1. tetragonal Ir9FeZr2 (space group P4/mmm, tetragonal): DFT-r2SCAN shear elastic modulus 158 GPa, E 401 GPa, Poisson's ratio ν 0.27, density 18.2 g/cc, bulk modulus under hydrostatic loading 295 GPa, universal elastic anisotropy index 0.53
2. MgZn2O3 (space group Cmc21): DFT-r2SCAN shear elastic modulus 45 GPa, E 121 GPa
3. orthorhombic WTi (space group Cmmm, orthorhombic): DFT-PBEsol shear elastic modulus 59 GPa, E 161 GPa
4. tetragonal Ru4W11 (space group P4_2/mnm, tetragonal): DFT-r2SCAN shear elastic modulus 136 GPa, E 357 GPa
5. tetragonal Ga4Ir3CoCa2 (space group P-4m2, tetragonal): DFT-r2SCAN shear elastic modulus 25.8 GPa, E 72.1 GPa, Poisson's ratio ν 0.40, density 9.20 g/cc, bulk modulus under hydrostatic loading 111 GPa, universal elastic anisotropy index 0.97
6. tetragonal RuCrSrP2 (space group I-4m2, tetragonal): DFT-r2SCAN shear elastic modulus 45.6 GPa, E 115 GPa, Poisson's ratio ν 0.26, density 5.43 g/cc, bulk modulus under hydrostatic loading 77.1 GPa, universal elastic anisotropy index 0.91
7. rhombohedral Sb16S3 (space group R-3m, rhombohedral): r2SCAN+rVV10 shear elastic modulus 25.7 GPa, E 63.6 GPa, Poisson's ratio ν 0.24, density 6.18 g/cc, bulk modulus under hydrostatic loading 34.8 GPa, universal elastic anisotropy index 2.5
8. IrGe4 (space group P3121): DFT-r2SCAN shear elastic modulus 69.3 GPa, E 175 GPa, Poisson's ratio ν 0.26, density 9.16 g/cc, bulk modulus under hydrostatic loading 123 GPa, universal elastic anisotropy index 0.19
9. hexagonal ZnScGe (space group P6_3/mmc, hexagonal): DFT-r2SCAN shear elastic modulus 58.9 GPa, E 145 GPa, Poisson's ratio ν 0.23, density 5.73 g/cc, bulk modulus under hydrostatic loading 84.3 GPa, universal elastic anisotropy index 0.44
10. triclinic C8H22MnSi2 (space group P-1, triclinic): r2SCAN+rVV10 shear elastic modulus 6.6 GPa, E 16.6 GPa, Poisson's ratio ν 0.26, density 1.33 g/cc, bulk modulus under hydrostatic loading 11.2 GPa, universal elastic anisotropy index 0.91
11. CaCoF5 (space group C2/c): r2SCAN+U shear elastic modulus 31.6 GPa, E 83.7 GPa, Poisson's ratio ν 0.32, density 3.24 g/cc, bulk modulus under hydrostatic loading 78.5 GPa, universal elastic anisotropy index 4.6
12. monoclinic Pd2Ni3Ti4 (space group C2/m, monoclinic): DFT-r2SCAN shear elastic modulus 51.7 GPa, E 141 GPa, Poisson's ratio ν 0.36, density 7.72 g/cc, bulk modulus under hydrostatic loading 169 GPa, universal elastic anisotropy index 1.5
13. MnCrVS4 (space group Cm): DFT-r2SCAN shear elastic modulus 48.8 GPa, E 121 GPa, Poisson's ratio ν 0.24, density 4.00 g/cc, bulk modulus under hydrostatic loading 76.0 GPa, universal elastic anisotropy index 0.10
14. tetragonal Pt2Co (space group I4/mmm, tetragonal): DFT-r2SCAN shear elastic modulus 99 GPa, E 261 GPa
15. triclinic SbO5S (space group P-1, triclinic): DFT-r2SCAN shear elastic modulus 29.2 GPa, E 73.2 GPa, Poisson's ratio ν 0.25, density 4.01 g/cc, bulk modulus under hydrostatic loading 36.1 GPa, universal elastic anisotropy index 4.8
16. orthorhombic MgY2 (space group Cmcm, orthorhombic): DFT-r2SCAN shear elastic modulus 20.4 GPa, E 52.7 GPa, Poisson's ratio ν 0.29, density 3.80 g/cc, bulk modulus under hydrostatic loading 42.5 GPa, universal elastic anisotropy index 6.1
17. monoclinic Ni2Ca3Ba (space group C2/m, monoclinic): r2SCAN+rVV10 shear elastic modulus 11.6 GPa, E 28.9 GPa, Poisson's ratio ν 0.25, density 3.29 g/cc, bulk modulus under hydrostatic loading 18.2 GPa, universal elastic anisotropy index 0.74
18. trigonal Re7CN2 (space group P-3m1, trigonal): DFT-r2SCAN shear elastic modulus 236 GPa, E 596 GPa
19. chalcopyrite BeSiN2 (space group I-42d): r2SCAN+rVV10 shear elastic modulus 189 GPa, E 449 GPa
20. cubic GaRh2Mg (space group Fm-3m, cubic): DFT-r2SCAN shear elastic modulus 92.6 GPa, E 236 GPa, Poisson's ratio ν 0.27, density 8.97 g/cc, bulk modulus under hydrostatic loading 175 GPa, universal elastic anisotropy index 0.04
21. La2Pd7Al12 (space group P-6): DFT-r2SCAN shear elastic modulus 49.4 GPa, E 130 GPa, Poisson's ratio ν 0.32, density 6.19 g/cc, bulk modulus under hydrostatic loading 119 GPa, universal elastic anisotropy index 0.23
22. D019 Co3Cr: DFT-r2SCAN shear elastic modulus 118 GPa, E 287 GPa, Poisson's ratio ν 0.22, density 8.57 g/cc, bulk modulus under hydrostatic loading 168 GPa, universal elastic anisotropy index 0.13
23. orthorhombic Zn3Au3Ag2 (space group Immm, orthorhombic): DFT-r2SCAN shear elastic modulus 22 GPa, E 62 GPa
24. orthorhombic silver metaphosphate (space group Pnma, orthorhombic): DFT-r2SCAN shear elastic modulus 8.3 GPa, E 20.9 GPa, Poisson's ratio ν 0.26, density 4.48 g/cc, bulk modulus under hydrostatic loading 12.5 GPa, universal elastic anisotropy index 19